CuGa$_2$ alloyed with Ag at 3 of 7 Cu positions and Al at 7 of 14 Ga positions
functional: r2SCAN
remark: it fails the test of stability
relative formation volume: 0.118 %
formation energy (E$_{form}$): -0.0347 eV/atom
energy above competing phases: 0.063 eV/atom

Au$_{10}$In$_3$ with 3 of 6 In atoms replaced by Bi
functional: r2SCAN
remark: it fails the test of stability
relative formation volume: -4.88 %
formation energy (E$_{form}$): -0.0434 eV/atom
energy above competing phases: 0.0225 eV/atom

Ag$_3$In alloyed with Fe at 7 of 15 Ag positions and Al at 1 of 5 In positions
functional: r2SCAN
remark: it fails the test of stability
relative formation volume: -4.63 %
formation energy (E$_{form}$): 0.120 eV/atom
energy above competing phases: 0.19 eV/atom

stoichiometric CoGa
functional: r2SCAN
relative formation volume: -22.31 %
formation energy (E$_{form}$): -35.48 kJ/mol
energy above competing phases: -10.46 kJ/mol
E: 152.800 GPa
K: 185.4 GPa
shear modulus G: 56.1 GPa

Cu2Al3 with Fe on 4 of 8 Cu sites
functional: r2SCAN
relative formation volume: 1.10 %
formation energy (E$_{form}$): -0.2081 eV/atom
energy above competing phases: -0.0037 eV/atom

AuZn$_3$ alloyed with Ni at 2 of 8 Au positions and Sn at 7 of 24 Zn positions
functional: r2SCAN
remark: it fails the test of stability
relative formation volume: -0.714 %
formation energy (E$_{form}$): -0.0956 eV/atom
energy above competing phases: 0.080 eV/atom

Pd$_5$Al$_3$ alloyed with Co at 2 of 20 Pd positions and Sn at 1 of 12 Al positions
functional: r2SCAN
relative formation volume: -7.21 %
formation energy (E$_{form}$): -0.756 eV/atom
energy above competing phases: 0.044 eV/atom

Ag$_3$In alloyed with Fe at 2 of 15 Ag positions and Sn at 2 of 5 In positions
functional: r2SCAN
remark: it fails the test of stability
relative formation volume: -5.72 %
formation energy (E$_{form}$): 0.0524 eV/atom
energy above competing phases: 0.085 eV/atom

Ni3Sn with Pb on 2 of 6 Sn sites
functional: r2SCAN
remark: it fails the test of stability
relative formation volume: -15.2 %
formation energy (E$_{form}$): -0.0462 eV/atom
energy above competing phases: 0.064 eV/atom

stoichiometric Cu$_9$Al$_4$
functional: r2SCAN
relative formation volume: -3.79 %
formation energy (E$_{form}$): -289 kJ/mol
energy above competing phases: -25 kJ/mol
E: 204 GPa
K: 147 GPa
shear modulus G: 80 GPa

AuSn2 with Co on 2 of 8 Au sites and Al on 3 of 16 Sn sites
functional: r2SCAN
remark: it fails the test of stability
relative formation volume: 0.83 %
formation energy (E$_{form}$): -0.1117 eV/atom
energy above competing phases: 0.1264 eV/atom

PtSn$_4$ with 2 of 4 Pt atoms replaced by Co
functional: r2SCAN
relative formation volume: -6.80 %
formation energy (E$_{form}$): -0.167 eV/atom
energy above competing phases: -0.0041 eV/atom

stoichiometric FeSn$_2$
functional: r2SCAN
relative formation volume: -13.2 %
formation energy (E$_{form}$): 17.88 kJ/mol
energy above competing phases: 18.0 kJ/mol
E: 125 GPa
K: 75 GPa
shear modulus G: 51 GPa

NiBi$_3$ with 1 of 8 Ni atoms replaced by Fe
functional: r2SCAN
relative formation volume: -8.86 %
formation energy (E$_{form}$): 0.0510 eV/atom
energy above competing phases: 0.0674 eV/atom

Pd$_2$In$_3$ alloyed with Ag at 2 of 8 Pd positions and Ga at 6 of 12 In positions
functional: r2SCAN
relative formation volume: -6.54 %
formation energy (E$_{form}$): -0.4036 eV/atom
energy above competing phases: 0.0331 eV/atom

Pt2Al3 with In on 5 of 12 Al sites
functional: r2SCAN
remark: it fails the test of stability
relative formation volume: -3.26 %
formation energy (E$_{form}$): -0.8558 eV/atom
energy above competing phases: 0.0560 eV/atom